Simulation summary

1. monoclinic YReNSeF2 [C2/m, monoclinic]: r²SCAN+rVV10 total magnetic moment 0.00 μB/formula unit
2. monoclinic chromous sulfide [C2/c, monoclinic]: DFT-PBE (remark: in its own antiferromagnetic order) total magnetic moment 0.00 μB/formula unit